With SevenNet-0 (machine-learned potential), we obtain for Ca$_{2}$AlTaO$_{6}$ (calcium aluminum tantalum oxide) in Fm$\bar{3}$m, #225 a cell volume of 463.7 Å³ and a number of atoms in the cell of 40.

With PBE+U, we obtain for Na$_{2}$V$_{2}$O$_{3}$F$_{2}$ in C2/m, #12 a cell volume (Z = 4) of 583.2 Å³.

With PET-MAD-S 1.6 (machine-learned potential), we obtain for Hg$_{7}$S$_{5}$Te$_{2}$ in R3m, #160 a cell volume (hexagonal axes, Z = 3) of 1202 Å³ and a volume per atom of 28.61 Å³.

With HSE06+D3, we obtain for chalcocyanite (CuSO$_{4}$) a cell volume (24 atoms) of 269.5 Å³ and a volume per atom of 11.23 Å³.

With r2SCAN, we obtain for Ca2EuO3 in P-3m1 a cell volume (Z = 1) of 87.48 Å³.

With r2SCAN, we obtain for La$_{5}$YGe$_{4}$ (lanthanum yttrium germanide) in R$\bar{3}$, #148 a cell volume (hexagonal axes, 90 atoms) of 2684 Å³.

With optB86b-vdW, we obtain for rock salt RbH in Fm$\bar{3}$m, #225 a cell volume of 209.8 Å³ and a number of atoms in the cell of 8.

With PBEsol, we obtain for ordered PbTe$_{0.5}$Se$_{0.5}$ in P4/mmm, #123 a cell volume (4 atoms) of 123.5 Å³ and a volume per atom of 30.87 Å³.

With vdW-DF3-opt2, we obtain for La2GaSbTe6 in Cm (remark: doubtful: this method may have relaxed the cell to another structure than the given one) a cell volume of 713.1 Å³ and a number of formula units Z of 2.

With r2SCAN, we obtain for the Ca-Y-Au compound CaY$_{3}$Au$_{4}$ in R$\bar{3}$m, #166 a cell volume (hexagonal axes) of 553.9 Å³ and a number of formula units Z of 3.

Calculations on CrZrO$_{4}$ (chromium zirconium oxide) in I4$_{1}$/a, #88 with r2SCAN+U yield a cell volume (24 atoms) of 251.5 Å³.

Calculations on Mg2Zn2SeTe3 in Fmm2 with MACE-MPA-0 (machine-learned potential) yield a cell volume (32 atoms) of 970.4 Å³.